crystal; space group; functional; formation enthalpy [eV atom⁻¹]; experimental value
RbCdIrBr₆ (rubidium cadmium iridium bromide); P312, #149; r2SCAN meta-GGA; -1.1; -
L12 TaRh3; Pm-3m; GGA-PBEsol; -0.6; -
Rb₂BO₃; P6₃/mmc, #194; r2SCAN meta-GGA; -2.0; -
ReW₃S₄Se₄; Imm2, #44; rVV10; -0.6; -
intermetallic ZrTi₂Ga₄; I4/mmm, #139; r2SCAN meta-GGA; -0.6; -
intermetallic CoPd₁₂Cu₆; R3̄, #148; r2SCAN meta-GGA; -0.1; -
ordered Mg₀.₅Cd₀.₅S₀.₇₅Se₀.₂₅; R3m, #160; r2SCAN meta-GGA; -1.2; -
NdTeF; Cmme, #67; GGA-PBEsol; -2.6; -
sodium yttrium sulfide; I4₁/amd, #141; GGA-PBEsol; -1.9; -
TiTa₂Ge₆ (titanium tantalum germanide); C222, #21; GGA-PBEsol; -0.4; -
ZnTi₂GeS₆; Pm, #6; r²SCAN+rVV10; -1.1; -
arsenic(III) selenide; P2₁/m, #11; r²SCAN+rVV10; -0.1; As2Se3 (rhomb): formation enthalpy = -102.5 kJ/mol (298 K)